DFT results

With r2SCAN+rVV10, we obtain for YAuBi₂ (I4/mmm) a principal component of the electric field gradient at the yttrium site of -0.55 ×10²¹ V/m² and an asymmetry parameter η of the Y EFG tensor of 0.00.

With r2SCAN+rVV10, we obtain for CsLaHgTe₃ (Cmcm) a principal component of the electric field gradient at the cesium site of 1.48 ×10²¹ V/m², an asymmetry parameter η of the Cs EFG tensor of 0.51, an abs(C_Q) for Cs of 0.123 MHz, a maximum cesium nuclear quadrupole resonance (NQR) frequency of 0.026 MHz and a principal component of the electric field gradient at the lanthanum site of 4.29 ×10²¹ V/m².

With r2SCAN, we obtain for Zr₄GaC₃ (P6₃/mmc) a principal component of the electric field gradient at the gallium site of -16.7 ×10²¹ V/m², an asymmetry parameter η of the Ga EFG tensor of 0.00, an abs(C_Q) for Ga of 69.1 MHz and a maximum gallium nuclear quadrupole resonance (NQR) frequency of 34.6 MHz.

With r2SCAN+rVV10, we obtain for Ba₂Te₃ (P1̄) a principal component of the electric field gradient at the barium site of 5.47 ×10²¹ V/m², an asymmetry parameter η of the Ba EFG tensor of 0.24, an abs(C_Q) for Ba of 31.2 MHz and a maximum barium nuclear quadrupole resonance (NQR) frequency of 15.8 MHz.

Calculations on Mg₆Si₂N (Fm3̄m) with r2SCAN yield a principal component of the electric field gradient at the magnesium site of -2.24 ×10²¹ V/m², an asymmetry parameter η of the Mg EFG tensor of 0.00, an abs(C_Q) for Mg of 10.8 MHz, a maximum magnesium nuclear quadrupole resonance (NQR) frequency of 3.23 MHz, a principal component of the electric field gradient at the silicon site of 0.00 ×10²¹ V/m² and a principal component of the electric field gradient at the nitrogen site of 0.00 ×10²¹ V/m².

Calculations on Mg₄PtCu (I422) with r2SCAN yield a principal component of the electric field gradient at the magnesium site of -2.34 ×10²¹ V/m², an asymmetry parameter η of the Mg EFG tensor of 0.46, an abs(C_Q) for Mg of 11.2 MHz, a maximum magnesium nuclear quadrupole resonance (NQR) frequency of 3.25 MHz, a principal component of the electric field gradient at the copper site of -7.68 ×10²¹ V/m² and an asymmetry parameter η of the Cu EFG tensor of 0.00.

Calculations on CaSnI₄ (C2/m) with r2SCAN+rVV10 yield a principal component of the electric field gradient at the calcium site of 0.13 ×10²¹ V/m², an asymmetry parameter η of the Ca EFG tensor of 0.57, an abs(C_Q) for Ca of 0.128 MHz, a maximum calcium nuclear quadrupole resonance (NQR) frequency of 0.027 MHz, a principal component of the electric field gradient at the tin site of 0.58 ×10²¹ V/m² and an asymmetry parameter η of the Sn EFG tensor of 0.49.

Calculations on YbIn₂S₄ (Cccm) with r2SCAN yield a principal component of the electric field gradient at the indium site of -11.4 ×10²¹ V/m², an asymmetry parameter η of the In EFG tensor of 0.69, an abs(C_Q) for In of 213 MHz and a maximum indium nuclear quadrupole resonance (NQR) frequency of 34.0 MHz.

Calculations on Sr5PtAg2 (C2/c) with r2SCAN yield a principal component of the electric field gradient at the silver site of -3.69 ×10²¹ V/m² and an asymmetry parameter η of the Ag EFG tensor of 0.63.

With r2SCAN, we obtain for Zr2Fe3Co (R-3m) a principal component of the electric field gradient at the zirconium site of -1.02 ×10²¹ V/m², an asymmetry parameter η of the Zr EFG tensor of 0.00, an abs(C_Q) for Zr of 4.36 MHz, a maximum zirconium nuclear quadrupole resonance (NQR) frequency of 1.31 MHz, a principal component of the electric field gradient at the iron site of -3.91 ×10²¹ V/m² and an asymmetry parameter η of the Fe EFG tensor of 0.12.

Calculations on Tl₂CdBr₂F₂ (I4/mmm) with r2SCAN+rVV10 yield a principal component of the electric field gradient at the thallium site of 5.92 ×10²¹ V/m², an asymmetry parameter η of the Tl EFG tensor of 0.00, a principal component of the electric field gradient at the cadmium site of -1.75 ×10²¹ V/m², an asymmetry parameter η of the Cd EFG tensor of 0.00, a principal component of the electric field gradient at the bromine site of 13.6 ×10²¹ V/m² and an asymmetry parameter η of the Br EFG tensor of 0.00.

With r2SCAN+rVV10, we obtain for elpasolite Cs₂AgScBr₆ a principal component of the electric field gradient at the cesium site of 0.00 ×10²¹ V/m², a principal component of the electric field gradient at the silver site of 0.00 ×10²¹ V/m², a principal component of the electric field gradient at the scandium site of 0.00 ×10²¹ V/m², a principal component of the electric field gradient at the bromine site of 17.8 ×10²¹ V/m², an asymmetry parameter η of the Br EFG tensor of 0.00 and an abs(C_Q) for Br of 133 MHz.

Calculations on HfCo₅Al₄ (P4/mmm) with r2SCAN yield a principal component of the electric field gradient at the hafnium site of 13.5 ×10²¹ V/m², an asymmetry parameter η of the Hf EFG tensor of 0.38, an abs(C_Q) for Hf of 1099 MHz and a maximum hafnium nuclear quadrupole resonance (NQR) frequency of 232 MHz.

With r2SCAN, we obtain for Ca₂PdIn₃ (Pmm2) a principal component of the electric field gradient at the palladium site of 6.63 ×10²¹ V/m², an asymmetry parameter η of the Pd EFG tensor of 0.70, an abs(C_Q) for Pd of 106 MHz and a maximum palladium nuclear quadrupole resonance (NQR) frequency of 29.4 MHz.

With r2SCAN, we obtain for ScAuGa (P-6m2) a principal component of the electric field gradient at the gallium site of 7.01 ×10²¹ V/m², an asymmetry parameter η of the Ga EFG tensor of 0.00, an abs(C_Q) for Ga of 29.0 MHz and a maximum gallium nuclear quadrupole resonance (NQR) frequency of 14.5 MHz.

Calculations on TiMnB3 (Cmcm) with r2SCAN yield a principal component of the electric field gradient at the titanium site of -1.32 ×10²¹ V/m², an asymmetry parameter η of the Ti EFG tensor of 0.84, an abs(C_Q) for Ti of 7.89 MHz, a maximum titanium nuclear quadrupole resonance (NQR) frequency of 1.56 MHz, a principal component of the electric field gradient at the manganese site of -2.65 ×10²¹ V/m² and an asymmetry parameter η of the Mn EFG tensor of 0.86.

Calculations on Y₁₁Zn₄Al₉ (Cmmm) with r2SCAN yield a principal component of the electric field gradient at the zinc site of -0.58 ×10²¹ V/m², an asymmetry parameter η of the Zn EFG tensor of 0.95, an abs(C_Q) for Zn of 1.72 MHz and a maximum zinc nuclear quadrupole resonance (NQR) frequency of 0.459 MHz.

With r2SCAN, we obtain for CaRhTeO6 (P-31c) a principal component of the electric field gradient at the tellurium site of 9.62 ×10²¹ V/m², an asymmetry parameter η of the Te EFG tensor of 0.18, a principal component of the electric field gradient at the oxygen site of -12.1 ×10²¹ V/m², an asymmetry parameter η of the O EFG tensor of 0.66, an abs(C_Q) for O of 7.49 MHz and a maximum oxygen nuclear quadrupole resonance (NQR) frequency of 2.10 MHz.

Calculations on C₁₀H₁₂Cl₂CuN₄O₂ (P1̄) with r2SCAN+rVV10 yield a principal component of the electric field gradient at the copper site of -8.99 ×10²¹ V/m², an asymmetry parameter η of the Cu EFG tensor of 0.13, an abs(C_Q) for Cu of 47.8 MHz, a maximum copper nuclear quadrupole resonance (NQR) frequency of 24.0 MHz, a principal component of the electric field gradient at the oxygen site of 16.8 ×10²¹ V/m² and an asymmetry parameter η of the O EFG tensor of 0.56.

With r2SCAN+rVV10, we obtain for C10H8BrS8 (C2/c) a principal component of the electric field gradient at the bromine site of 1.98 ×10²¹ V/m², an asymmetry parameter η of the Br EFG tensor of 0.82, an abs(C_Q) for Br of 14.8 MHz and a maximum bromine nuclear quadrupole resonance (NQR) frequency of 8.18 MHz.

Calculations on Pt₂As₂O₇ (Fd3̄m) with r2SCAN yield a principal component of the electric field gradient at the arsenic site of -1.10 ×10²¹ V/m², an asymmetry parameter η of the As EFG tensor of 0.00, an abs(C_Q) for As of 8.30 MHz and a maximum arsenic nuclear quadrupole resonance (NQR) frequency of 4.15 MHz.

Calculations on Y₃NiIn₃Sn₂ (P6̄2m) with r2SCAN yield a principal component of the electric field gradient at the yttrium site of -0.45 ×10²¹ V/m², an asymmetry parameter η of the Y EFG tensor of 0.62, a principal component of the electric field gradient at the nickel site of 0.84 ×10²¹ V/m², an asymmetry parameter η of the Ni EFG tensor of 0.11, an abs(C_Q) for Ni of 3.27 MHz and a maximum nickel nuclear quadrupole resonance (NQR) frequency of 1.64 MHz.

With r2SCAN+U, we obtain for Zn₂CoF₆ (R3) a principal component of the electric field gradient at the cobalt site of 9.37 ×10²¹ V/m², an asymmetry parameter η of the Co EFG tensor of 0.00, an abs(C_Q) for Co of 95.2 MHz and a maximum cobalt nuclear quadrupole resonance (NQR) frequency of 20.4 MHz.

Calculations on BaGaIrO₆ (P312) with r2SCAN yield a principal component of the electric field gradient at the barium site of -7.31 ×10²¹ V/m², an asymmetry parameter η of the Ba EFG tensor of 0.62, an abs(C_Q) for Ba of 41.7 MHz, a maximum barium nuclear quadrupole resonance (NQR) frequency of 22.2 MHz, a principal component of the electric field gradient at the gallium site of -6.18 ×10²¹ V/m² and an asymmetry parameter η of the Ga EFG tensor of 0.25.